Simulation summary

crystal	space group	case	method	remark	result	experiment
AgAsS3	Pnma	-	r²SCAN+rVV10	-	enthalpy of formation -0.01 eV per atom	-
CoNi2Be3(10-11) slab	P-3m1	NM calculation	r2SCAN	-	γ_surf 3.00 J/m^2	-
RbBeGaBr4	P21/m	-	r²SCAN+rVV10	-	magnitude of e²qQ/h at the Be site 0.092 MHz; frequency of the uppermost Be NQR line 0.051 MHz; V_zz(Ga) 2.62 ×10²¹ V/m²; η_Q(Ga) 0.20; magnitude of e²qQ/h at the Ga site 10.8 MHz; frequency of the uppermost Ga NQR line 5.44 MHz	-
SrMgSn2	Pnma	-	r2SCAN	-	Sn 5s orbital occupancy per atom 1.6; centroid of the occupied Sn 5s PDOS (E_F = 0) -7.78 eV; Sn 5p orbital occupancy per atom 3.5; centroid of the occupied Sn 5p PDOS (E_F = 0) -2.67 eV	-
Ca3In2P4	Pnnm	-	r²SCAN + SOC	-	Seebeck coefficient α at 600 K without doping -110 uV/K; Seebeck coefficient α at 900 K without doping -140 uV/K	-
Ta2TiWC3	R3m	-	PBEsol	-	lowest zone-center optical phonon frequency (negative if imaginary) 63.64 cm⁻¹; ρ_ab (phonon-limited, 300 K) 82.94 μΩ·cm; phonon resistivity ρ_ph parallel to c at room temperature 60.55 μΩ·cm; electron-phonon interaction constant lambda 1.046; electron mean free path at room temperature 2.055 nm	-
MgGa2O4 (magnesium gallate)	Cm	-	r2SCAN	-	calculated energy gap 3.47 eV	-
Si (001) contacted by Ni3Si, with interfacial Ca	-	-	r2SCAN	-	interface energy 0.38 J/m^2	-
FeV3(PO4)6	R3	-	r²SCAN+U	-	valence-band hole effective mass within the ab plane 25 m0; hole effective mass along c 3.5 m0	-
BaIrO3	P63mc	-	r2SCAN	-	absorption cross section per unit volume of a small sphere in water from 400 to 700 nm 1.5 μm²/μm³; absorption cross section per unit volume of a small sphere in water from 700 to 1350 nm 14 μm²/μm³	-
Na6NiCl8	Fm-3m	-	HSE06	-	calculated minimum direct band gap 4.70 eV	-
Tl4PbTe3	I4/mcm	Br incorporated on the Te sublattice (8-fold site), 1 out of 12	r²SCAN+rVV10	doubtful: it includes the strain energy of another functional's geometry	substitutional energy -0.56 eV	-
MoReS2Te2	Cm	-	vdW-DF-cx	-	average DOS within approximately ±0.4 eV of the Fermi level 0.250 states/eV per atom	-
SnHPO4 (tin(II) hydrogen phosphate)	P21/c	-	HSE06	-	calculated minimum direct band gap 4.45 eV; calculated E_g (with SOC) 4.42 eV; calculated smallest direct gap including spin–orbit coupling (SOC) 4.42 eV	-
1T-tantalum(IV) sulfide	P-3m1	Cr incorporated on the Ta sublattice, doped with 11.1% chromium	optB88-vdW	-	average DOS within approximately ±0.4 eV of the Fermi level 0.442 states/eV per atom; spin polarisation near the Fermi level -6.59 %; net μ_spin per cell 2.206 Bohr magnetons; largest local spin magnetic moment μ_spin 2.450 Bohr magnetons	-
α-germanium(IV) nitride	-	Cu incorporated on the Ge sublattice	r²SCAN, against HSE06's band edges	-	E_C − E_D 3.23 eV; acceptor energy level E_A measured from the top of the valence band 1.38 eV; deepest defect energy level (above the VBM or below the CBM, whichever is closer) 1.45 eV	-
InPaBr6	C2/m	-	r²SCAN+rVV10 shifted to the HSE06 gap	-	calculated optical absorption onset relative to E_g 0.39 eV; photon energy hν at the 10 per micron onset of direct absorption 3.14 eV; direct absorption coefficient at 589 nm 0.00 per μm; theoretical maximum power conversion efficiency of a 0.5 μm thick solar cell from direct absorption 6.9 %	-
RhIn4	P4/mmm	-	r2SCAN	-	imaginary part of the dielectric constant due to interband transitions at 0.5 eV 40; imaginary part of the dielectric constant due to interband transitions at 0.75 eV 50; imaginary part of the dielectric constant due to interband transitions at 1 eV 34; imaginary part of the dielectric constant due to interband transitions at 1.25 eV 21; imaginary part of the dielectric constant due to interband transitions at 1.5 eV 19; imaginary part of the dielectric constant due to interband transitions at 2 eV 14	-
SiO2 (silicon dioxide)	Ia-3d	-	r2SCAN	-	CBM effective mass 0.55 m0	SiO2 (amorphous): electron mass = 0.5 m_e (film, tunnelling effective mass, thermally grown thin oxide, Fowler-Nordheim tunnelling)
VCo2Ni	P4/mmm	-	r2SCAN	-	imaginary part of the dielectric constant due to interband transitions at 0.5 eV 33; imaginary part of the dielectric constant due to interband transitions at 0.75 eV 48; imaginary part of the dielectric constant due to interband transitions at 1 eV 48; imaginary part of the dielectric constant due to interband transitions at 1.25 eV 55; imaginary part of the dielectric constant due to interband transitions at 1.5 eV 58; imaginary part of the dielectric constant due to interband transitions at 2 eV 49	-
InAl(BO3)2	C2	-	r2SCAN	-	ρ 4.53 g/cm³; formation energy with respect to competing phases 66 meV per atom; energy of cohesion 6.08 eV per atom	-
LuAuGe	P63mc	-	r2SCAN	-	DOS at E_F with SOC 0.12 per eV per atom	-
Sc8GaC4	I4/m	-	r2SCAN	-	C 2p orbital occupancy per atom 3.5; centroid of the occupied C 2p PDOS (E_F = 0) -2.49 eV	-
Ga4AlAsBi4	Imm2	-	HSE06	-	calculated energy gap 0.00 eV	-